Simulation summary

| compound | theory | shortest distance across [Å] | interface dipole [eV] |
|---|---|---|---|
| In(101)/CaSnF6(01-12) stack | r2SCAN+rVV10 | 2.53 | 0.74 |